DFT results

At the PBEsol level, Na3As-type trilithium phosphide shows a unit cell volume of 117.1 Å³ and a number of formula units Z of 2.
According to PBEsol, SnTa3 (space group Pm-3n, #223) has a unit cell volume (Z = 2) of 145.4 Å³.